| crystal | symmetry | functional | result |
|---|---|---|---|
| Ga2TeSe | Cm | PBE+D3(BJ) | volume of the unit cell 212.6 Å³; number of formula units Z 2 |
| Zn2Cd2KP3 | R-3m | r2SCAN | volume of the unit cell (hexagonal axes) 538.8 Å³; number of formula units Z 3 |
| NbOF2 | P4/mmm | MACE-MPA-0 (machine-learned potential) | volume of the unit cell 69.11 Å³; number of formula units Z 1 |
| Pd6ScGe2 | P-62m | r2SCAN | volume of the unit cell (9 atoms) 138.9 Å³ |